Calculated properties

## GeSbSe (Pnna)
r2SCAN+rVV10 results
Ge 4s orbital occupancy per atom: 1.4
occupied Ge 4s band centre relative to the VBM: -8.79 eV
Ge 4p orbital occupancy per atom: 2.4
Sb 5s orbital occupancy per atom: 1.7
occupied Sb 5s band centre relative to the VBM: -8.43 eV
Sb 5p orbital occupancy per atom: 3.1

## LiNbO3-type MgSnO3, N_O center
r2SCAN with HSE06 band edges results
photoluminescence linewidth at 300 K for recombination of a valence-band hole with the defect in charge state -1: 0.64 eV